DFT results

We ran r²SCAN+rVV10 on rhombohedral Bi₄Te₃Se₃ (#160) (at 300 K) and found that its phonon frequency below which 50% of the heat is carried is 26 cm^-1 and its phonon frequency below which 90% of the heat is carried is 76 cm^-1.
When monoclinic Fe₃Ca₈N₈ (#12) is calculated with r2SCAN meta-GGA, the formation energy from the elements is -0.92 eV/atom.
When tetragonal Zn₆AgMn (#123) is calculated with r2SCAN meta-GGA, the modulus of rigidity (G) is 33.5 GPa, the modulus of elasticity is 90.2 GPa, the Poisson ratio (ν) is 0.35, the mass per unit volume is 8.02 g/cm^3, the bulk modulus is 98.5 GPa and the universal anisotropy index A^U is 3.4.
We ran r²SCAN+U+rVV10 on tetragonal Cs₂MnCl₄ (cesium tetrachloromanganate(II)) (#139) and found that its compression modulus is 24 GPa.
When hexagonal Ga₃Sc₁₀As₃ (#189) is calculated with r2SCAN meta-GGA, the number of electrons in occupied 4s states per As atom is 1.6, the EF-referenced center of mass of the occupied As 4s partial DOS is -11.62 eV, the number of electrons in occupied 4p states per As atom is 4.0 and the EF-referenced center of mass of the occupied As 4p partial DOS is -3.63 eV.
When triclinic CuLu₃O₆ (#2) is calculated with GGA-PBEsol, the polycrystalline shear modulus in the Voigt-Reuss-Hill approximation is 71.99 GPa, the modulus of elasticity (Hill average) is 188.4 GPa, the Voigt-Reuss-Hill Poisson ratio ν_VRH is 0.308, the polycrystalline P-wave velocity is 5.247 km s⁻¹ and the polycrystalline transverse sound velocity is 2.763 km s⁻¹.
When monoclinic CaScO₅As (#15) is calculated with r²SCAN shifted to the HSE06 gap, the long-wavelength refractive index is 1.81, the ε_inf is 3.28, the optical constant n at 589 nm is 1.84, the Δn (long-wavelength limit) is 0.122, the birefringence at 589 nm is 0.132 and the Abbe number Vd is 44.
We ran r2SCAN meta-GGA on the (101) face of tetragonal Ni₂CaGe₂ (#139) (terminated by half a layer of Ca, with Ni beneath) and found that its surface relaxation Δz of the outer Ca atoms (relative to the slab center, outward positive) is -0.25 Å.
When hexagonal TaMgB₄ (#191) is calculated with r2SCAN meta-GGA, the D(EF) is 0.28 per eV per atom.
When SrAg2SiTe3Se (P1) is calculated with r2SCAN meta-GGA, the formation energy from the elements is -0.64 eV/atom.
When vacancy-assisted diffusion of substitutional N on O sites in rock-salt magnesium oxide (1- charge state) is calculated with HSE06 hybrid DFT (remark: this method missed its lab check), the migration energy barrier for 3D percolation is 5.25 eV.
When orthorhombic Al₆Ru₅Co (#71) is calculated with r2SCAN meta-GGA, the d ln M/d ln V is 10.7 and the bulk modulus is 202 GPa.
When CuAu-ordered AlGaN₂ (temperature: 300) is calculated with r2SCAN meta-GGA, the LTC in the direction of easiest heat flow at room temperature from the phonon Boltzmann equation at the r2SCAN level is 158.42 W/mK, the average LTC at room temperature excluding isotope scattering, from r2SCAN Boltzmann transport calculations is 154.71 W/mK, the relative weight of four-phonon processes in the scattering of heat-conducting phonons at room temperature (r2SCAN Boltzmann transport) is 2.1 %, the κ-weighted median phonon MFP (r2SCAN, BTE, 300 K) is 326.2 nm, the phononic thermal conductivity κph parallel to the crystallographic a axis at room temperature from the BTE at the r2SCAN level is 158.42 W/mK and the b-axis lattice thermal conductivity at room temperature from the Boltzmann transport equation with r2SCAN is 158.42 W/mK.
We ran r2SCAN meta-GGA on hexagonal GaTaTiC (#186) and found that its average volume per atom is 13.8 Å³/atom.
We ran r2SCAN meta-GGA on orthorhombic Ba₃TeO₄Cl₂ (#38) and found that its calculated smallest direct band-gap energy Eg,dir is 4.02 eV and its calculated band gap with SOC is 3.88 eV.
We ran r2SCAN meta-GGA on glassy 74.8La₂O₃-12.1Al₂O₃-13.1HfO₂ (mol%) (remark: a learned potential made the glass) and found that its static k value is 24.582.
We ran PBEsol+SOC on hexagonal FeB (iron monoboride) (#187) and found that its near-Fermi-level density of states (DOS, window half-width ≈ 0.2 eV) is 0.444 states/eV per atom and its average Fermi velocity is 3.609 10⁵ m/s.
When tetragonal Zn₂GeSiP₄ (#82) is calculated with r2SCAN meta-GGA, the strongest infrared line wavenumber is 471 cm^-1, the intensity of the strongest IR band is 822 km/mol, the total integrated IR intensity is 2261 km/mol and the highest infrared-active longitudinal optical mode frequency is 487 cm^-1.
When trigonal InBaLiF₆ (#163) is calculated with r2SCAN meta-GGA, the number of electrons in occupied 2p states per F atom is 5.7 and the occupied F 2p band centre relative to the VBM is -0.93 eV.
When a Se-site vacancy in orthorhombic Y₂Se₃ (yttrium(III) selenide) (#70) (site 16e at 0.37 0.12 0.12) is calculated with r²SCAN+rVV10 with HSE06 band edges (remark: further charges may be stable), the photoluminescence linewidth at room temperature for recombination of a valence-band hole with the defect in charge state +1 is 0.46 eV.
When Na3TiV3O8 (C2/m) is calculated with r²SCAN+U shifted to the HSE06 gap, the long-wavelength refractive index is 2.01, the ε_inf is 4.04, the optical constant n at 589 nm is 2.10, the Δn (long-wavelength limit) is 0.335, the birefringence at 589 nm is 0.456 and the direct absorption edge (α = 1 μm⁻¹) is 2.87 eV.
We ran r²SCAN+U+rVV10 shifted to the HSE06 gap on trigonal SnNiBr₆ (#163) and found that its long-wavelength refractive index is 2.10, its ε_inf is 4.40, its optical constant n at 589 nm is 2.20, its Δn (long-wavelength limit) is 0.040, its birefringence at 589 nm is 0.046 and its Abbe number Vd is 12.
When monoclinic CrO₃ (chromium trioxide) (#14) is calculated with r²SCAN+rVV10, the average on-site IFC (Cr) is 943 N/m and the average on-site IFC (O) is 302 N/m.
We ran r²SCAN+rVV10 shifted to the HSE06 gap on tetragonal CdMgGeCl₆ (#102) and found that its refractive index for 589 nm light polarised normal to the c axis is 2.01 and its RI at 589 nm (along c) is 2.04.
We ran HSE06 hybrid DFT on tetragonal BiSr₂H (#129) and found that its calculated smallest direct band-gap energy Eg,dir is 1.68 eV, its calculated band gap with SOC is 0.79 eV and its calculated lowest direct bandgap including spin-orbit interaction is 1.14 eV.
We ran r²SCAN+U on rhombohedral Ni₂Fe₃TiP₆O₂₄ (#146) and found that its minimum P–O interatomic distance is 1.51 Å, its minimum Ti–O interatomic distance is 1.87 Å, its minimum Fe–O interatomic distance is 1.91 Å and its minimum Ni–O interatomic distance is 2.11 Å.
We ran r2SCAN meta-GGA on Cu as a dilute alloying solute in CoSn-type iron monostannide (remark: it replaces Fe; with a chemical potential of 0.0 eV for the replaced atom) and found that its ΔH_sol (elemental solute reference) is 0.32 eV.
When CoRe2O8 (P-3m1) is calculated with r²SCAN+U+rVV10, the formation energy from the elements is -1.71 eV/atom.
We ran r²SCAN+rVV10 on monoclinic NpDy₂Tl₂S₆ (#12) and found that its average volume per atom is 27.8 Å³/atom.
When monoclinic TlNaBr₄ (#14) is calculated with DD-r²SCANH with spin-orbit coupling, the DD-r²SCANH Eg(min. direct) − Eg(fundamental) is 0.00 eV.
We ran r²SCAN+rVV10 on TaIrTe4 (Cm) and found that its minimum Ta–Te interatomic distance is 2.64 Å and its minimum Ir–Te interatomic distance is 2.67 Å.
We ran r²SCAN+DMFT at 600 K with a fixed double counting on tetragonal NiMo (#129) (double counting: fixed, bands: r2scan, kelvin: 600) and found that its magnetic-ion contribution to the states at the poorer edge of the DMFT gap (0 if there is no gap or a wide band sets it) is 0.00 %.